DFT results

SevenNet-l3i5 (machine-learned potential) predicts that YC (yttrium monocarbide) [No. 12] has a conventional cell volume of 295.9 Å³ and a number of atoms in the cell of 16.